{"formula": "amorphous Hf₀.₈₂Sc₀.₁₃Mg₀.₀₅O₁.₈₈₅", "xc": "r2SCAN with HSE06's shift", "remark": "a learned potential made the glass", "theoretical Tauc optical gap [eV]": 5.551, "real part of the refractive index at 633 nm": 2.078}
{"formula": "monoclinic NbWMoSe₆", "sg": "Cm", "case": "-3% (010) biaxial strain", "xc": "HSE06+D3(BJ)", "electronic density of states near the Fermi level (within about 0.2 eV) [states/eV per atom]": 0.324}
{"formula": "triclinic C₁₃H₁₁N₃O₂Os", "sg": "P1̄", "xc": "HSE06", "theoretical VBM–CBM gap [eV]": 3.04}
{"formula": "Li2BaMg2Si2", "sg": "R-3m", "case": "(0001) surface, ending in half a plane of Ba over Si", "xc": "r²SCAN", "average surface stress (f_xx + f_yy)/2 (positive in tension) [N/m]": 0.4}
{"formula": "Ta3In", "sg": "P4/mmm", "xc": "r²SCAN", "absorption cross section per particle volume (C_abs/V) for a small sphere immersed in water, 400 to 700 nm [μm²/μm³]": 11, "absorption cross section per particle volume (C_abs/V) for a small sphere immersed in water, 700 to 1350 nm [μm²/μm³]": 3.8}
{"formula": "rhombohedral Mg₂In₃CrS₈", "sg": "R3̄m", "xc": "r²SCAN", "band gap pressure coefficient [meV/GPa]": 17.1, "theoretical dE_g/d ln V [eV]": -1.28, "theoretical a_V (lowest direct gap) [eV]": -0.92, "fractional change in magnetic moment per fractional change in volume": 0.34, "bulk modulus [GPa]": 75.2}
{"formula": "trigonal La₂LuSe₃", "sg": "P3̄m1", "xc": "r2SCAN+rVV10", "atomic volume [Å³ per atom]": 25.9}
{"formula": "tetragonal Pb₉O₄Br₁₀ (001) surface", "sg": "P4/n", "case": "terminated by Br (out of 5 Br), with a half-occupied layer of Br, 4 Br (out of 5 Br) and 4 Pb beneath", "xc": "r2SCAN+rVV10", "outward shift δz of outer Br atoms with respect to mid-slab [Å]": 0.53}
{"formula": "tetragonal Y₃Ni₄B₄C₃", "sg": "I4/mmm", "xc": "r²SCAN", "vibrational free energy F_vib at T = 50 K [meV atom⁻¹]": 70, "vibrational free energy F_vib at T = 100 K [meV atom⁻¹]": 68, "vibrational free energy F_vib at T = 200 K [meV atom⁻¹]": 60, "vibrational free energy F_vib at T = 298 K [meV atom⁻¹]": 44, "vibrational free energy F_vib at T = 600 K [meV atom⁻¹]": -40, "vibrational free energy F_vib at T = 1000 K [meV atom⁻¹]": -207}
{"formula": "tetragonal Ca₂OSe", "sg": "P4/nmm", "xc": "r2SCAN + SOC", "SO split-off energy [eV]": 0.32, "spin splitting of the valence band [meV]": 0.00, "spin-splitting parameter α of the valence band [eV Å]": 0.00, "conduction-band spin splitting Δ_c [meV]": 0.00, "conduction band spin splitting parameter α_c [eV Å]": 0.00}
{"formula": "cubic V₆AlAs", "sg": "Pm3̄", "xc": "r²SCAN", "rigidity modulus [GPa]": 64.2, "Young's modulus E [GPa]": 173, "Poisson's ratio": 0.35, "ρ [g/cm³]": 6.33, "bulk modulus [GPa]": 186, "elastic anisotropy index Aᵁ": 0.13}
{"formula": "monoclinic manganese bismuth selenide", "sg": "C2/m", "xc": "HSE06", "theoretical VBM–CBM gap [eV]": 1.34}